Calculated properties

Formula, Space group, Method, Result
Ag₄MgSc₃, "P4/mmm, no. 123", r2SCAN meta-GGA, unit cell volume 156.1 Å³; number of atoms in the cell 8
InAg, "P2₁/m, no. 11", r2SCAN meta-GGA, unit cell volume (Z = 2) 83.76 Å³; volume per atom 20.94 Å³